Simulation summary

Ag1 Li4 (I4/m, No. 87) / r²SCAN (remark: doubtful) / cell length a: 6.383 angstrom / unit-cell parameter c: 4.152 angstrom / Li–neighbour distance averaged over the 12 closest atoms: 2.888 angstrom